DFT results

compound, symmetry, method, remark, result
gadolinium monophosphide (GdP), Fm-3m, r2SCAN+D3(BJ), other calculations of this phase find no net moment, magnetic moment per formula unit 6.99 μB
Hf2Ti6C3N4, P4332, r²SCAN, -, magnetic moment per formula unit 0.00 μB
Li4MgPd4Ga, Cmmm, r²SCAN, -, total magnetic moment per formula unit 0.00 μB
disodium sulfite (Na2SO3), P-3, r²SCAN, -, total spin moment per formula unit 0.00 μB
Ta2VRu3, Cmmm, GGA-PBE, -, net magnetic moment 0.00 μB per formula unit
V5O6, C2/m, r²SCAN, -, net magnetic moment 0.00 μB per formula unit
MgPd4In3, Im-3m, GGA-PBEsol, -, magnetic moment 0.00 μB per formula unit
Sr4Ti4O11, Amm2, r2SCAN+U, -, total magnetic moment 1.95 μB per formula unit